Simulation summary

1. interface between Mg2Cu and α-Ga2O3(0001): r2SCAN with HSE06 band edges (remark: this method failed its lab check) n-type Schottky barrier -0.75 eV, p-type Schottky barrier 5.37 eV
2. YSe(100)/SrBiO3(10-1) Schottky contact: r2SCAN+rVV10 with HSE06 band edges (remark: this method failed a lab check: a barrier's change between two metals on one substrate) n-type Schottky barrier -0.36 eV, p-type Schottky barrier 1.45 eV
3. I4/mmm TiH2(101) on Pbca HfO2(001): r2SCAN+rVV10 with HSE06 band edges (remark: this method failed a lab check: a barrier's change between two metals on one substrate) n-type Schottky barrier 1.05 eV, p-type Schottky barrier 4.96 eV
4. Ag(100)/ZrSe3(001) Schottky contact: r2SCAN+rVV10 with HSE06 band edges (remark: this method failed a lab check: a barrier's change between two metals on one substrate) n-type Schottky barrier 0.219 eV, p-type Schottky barrier 0.727 eV
5. interface between LaCu2 and CdTe(110): r2SCAN with HSE06 band edges (remark: this method failed its lab check) n-type Schottky barrier -0.09 eV, p-type Schottky barrier 1.33 eV
6. monolayer MoS2 on Au(111): r2SCAN+rVV10 with HSE06 band edges (remark: this method failed a lab check: a barrier's change between two contacts, against spectra) n-type Schottky barrier 0.565 eV, p-type Schottky barrier 1.51 eV
7. TiSb2(101)/Ag2BaS2(10-11) Schottky contact: r2SCAN+rVV10 with HSE06 band edges (remark: this method failed a lab check: a barrier's change between two metals on one substrate) n-type Schottky barrier 0.41 eV, p-type Schottky barrier 1.58 eV
8. Pm-3m ScPt3(110) on Ia-3 Gd2O3(110): r2SCAN+rVV10 with HSE06 band edges (remark: this method failed a lab check: a barrier's change between two metals on one substrate; 4f levels left out) n-type Schottky barrier 1.51 eV, p-type Schottky barrier 3.88 eV
9. Cr2AlC(0001)/tetragonal HfO2(001) Schottky contact, lattice match 2: r2SCAN+rVV10 with HSE06 band edges (remark: this method failed a lab check: a barrier's change between two metals on one substrate) n-type Schottky barrier 1.82 eV, p-type Schottky barrier 4.48 eV
10. P63/mmc Ti(10-11) on I4/mcm BaTe2(101), fit 2: r2SCAN+rVV10 with HSE06 band edges (remark: this method failed a lab check: a barrier's change between two metals on one substrate) n-type Schottky barrier 1.22 eV, p-type Schottky barrier -0.140 eV
11. Ti0.7Mg0.3O1.7/In2AsP interface: r2SCAN with hybrid band edges (remark: a learned potential made the glass; this method failed its lab check) conduction band offset (barrier for electrons) 2.041 eV, valence band offset (barrier for holes) 2.195 eV
12. interface between Er and ZnTe(001): r2SCAN with HSE06 band edges (remark: this method failed a lab check: a barrier's change between two contacts on one III–V crystal; this method failed a lab check: a barrier's change between two nitrides or other such compounds on Si or Ge; 4f levels left out) n-type Schottky barrier 0.771 eV, p-type Schottky barrier 1.19 eV
13. baddeleyite-structured ZrO2(111) covered by Sb(0001): r2SCAN+rVV10 with HSE06 band edges n-type Schottky barrier 1.67 eV
14. Fm-3m Pt(110) on Fm-3m HgF2(110): r2SCAN+rVV10 with HSE06 band edges (remark: this method failed a lab check: a barrier's change between two metals on one substrate) n-type Schottky barrier 0.0115 eV, p-type Schottky barrier 2.47 eV
15. P-3m1 Sc2C(01-11) on P42/mnm SnO2(100): r2SCAN+rVV10 with HSE06 band edges (remark: this method failed a lab check: a barrier's change between two metals on one substrate) n-type Schottky barrier -0.76 eV, p-type Schottky barrier 3.61 eV
16. Fd-3m LaRh2(110) on C2/m AlNbO4(110): r2SCAN+rVV10 with HSE06 band edges (remark: this method failed a lab check: a barrier's change between two metals on one substrate) n-type Schottky barrier 1.03 eV, p-type Schottky barrier 4.09 eV
17. Co2MnGe(111)/TlErS2(0001) Schottky contact: r2SCAN+rVV10 with HSE06 band edges (remark: this method failed a lab check: a barrier's change between two metals on one substrate; 4f levels left out) n-type Schottky barrier 0.42 eV, p-type Schottky barrier 1.39 eV
18. C in place of Si at the interface of C54-TiSi2(111) on Si(001), 1.12×10¹⁴ per cm²: r²SCAN (remark: another sort of site lies lower; a lone dopant may differ; an idealized interface; this method failed its lab check) electron Schottky barrier height 0.33 eV, hole barrier height 0.45 eV
19. BaMoO3(100)/CaS(100) Schottky contact: r2SCAN+rVV10 with HSE06 band edges (remark: this method failed a lab check: a barrier's change between two metals on one substrate) n-type Schottky barrier 1.34 eV, p-type Schottky barrier 2.06 eV
20. Pt3Zn on 6H-SiC(0001): r2SCAN with HSE06 band edges (remark: this method failed its lab check) n-type Schottky barrier 1.52 eV, p-type Schottky barrier 1.39 eV
21. WC(10-10)/trigonal SiO2(10-10) Schottky contact, lattice match 4: r2SCAN+rVV10 with HSE06 band edges (remark: this method failed a lab check: a barrier's change between two metals on one substrate) n-type Schottky barrier 3.46 eV, p-type Schottky barrier 4.41 eV
22. NbSe3(10-1)/Sm2O2S(0001) Schottky contact: r2SCAN+rVV10 with HSE06 band edges (remark: this method failed a lab check: a barrier's change between two metals on one substrate; 4f levels left out) n-type Schottky barrier 2.70 eV, p-type Schottky barrier 1.23 eV
23. NdSb(100)/CdO(100) Schottky contact, lattice match 2: r2SCAN+rVV10 with HSE06 band edges (remark: this method failed a lab check: a barrier's change between two metals on one substrate; 4f levels left out) n-type Schottky barrier -1.14 eV, p-type Schottky barrier 2.02 eV
24. Pt(100)/KCl(100) Schottky contact: r2SCAN+rVV10 with HSE06 band edges (remark: this method failed a lab check: a barrier's change between two metals on one substrate) n-type Schottky barrier 3.29 eV, p-type Schottky barrier 3.30 eV
25. interface between MgAg and AlGaN2(000-1): r2SCAN with HSE06 band edges (remark: this method failed its lab check) n-type Schottky barrier 1.02 eV, p-type Schottky barrier 3.16 eV
26. P-3m1 HfTe2(0001) on R-3m RbLaO2(10-11): r2SCAN+rVV10 with HSE06 band edges (remark: this method failed a lab check: a barrier's change between two metals on one substrate) n-type Schottky barrier 3.86 eV, p-type Schottky barrier 0.89 eV
27. Pd4S(100)/Cu3NbSe4(110) Schottky contact: r2SCAN+rVV10 with HSE06 band edges (remark: this method failed a lab check: a barrier's change between two metals on one substrate) n-type Schottky barrier 0.79 eV, p-type Schottky barrier 1.36 eV
28. IrTe2/1L GeS junction: r2SCAN+rVV10 with HSE06 band edges (remark: this method failed a lab check: a barrier's change between two contacts, against spectra) n-type Schottky barrier 1.671 eV, p-type Schottky barrier 0.728 eV
29. interface between Nb5Si3 and Ge(111): r2SCAN with HSE06 band edges n-type Schottky barrier 0.606 eV, p-type Schottky barrier 0.0469 eV
30. HfN(100)/1L GaS junction: r2SCAN+rVV10 with HSE06 band edges (remark: the sheet didn't stay whole; this method failed a lab check: a barrier's change between two contacts, against spectra) n-type Schottky barrier 0.501 eV, p-type Schottky barrier 2.773 eV
31. Ag(001) on Li2O(111) (antifluorite structure): r2SCAN+rVV10 with HSE06 band edges n-type Schottky barrier 4.51 eV
32. Co2MnSi(211)/Y2SiO5(11-1) Schottky contact: r2SCAN+rVV10 with HSE06 band edges (remark: this method failed a lab check: a barrier's change between two metals on one substrate) n-type Schottky barrier 2.47 eV, p-type Schottky barrier 4.09 eV